DFT results

Within r²SCAN+rVV10, Y6RuI10 (space group #2) is found to have an electron mass (at 9° from [10−1]) of 4.9 m_e, an electron mass (at 22° from [101]) of 6.6 m_e and an electron mass (at 4° from the normal to the ac plane) of 18 m_e.

Within r²SCAN+U, SrMnF4 (space group #63) is found to have an electron mass (along b) of 0.57 m_e, an electron mass (along c) of 0.63 m_e and an electron mass (along a) of 0.65 m_e.

Within r²SCAN, LiBiCu2O4 (space group #129) is found to have an electron mass (in the ab plane) of 2.1 m_e and an electron mass (along c) of 2.2 m_e.

Within r²SCAN, SrCuN (space group #15) is found to have an electron mass (at 3° from the normal to the bc plane) of 0.16 m_e, an electron mass (at 3° from c) of 0.35 m_e and an electron mass (along b) of 0.46 m_e.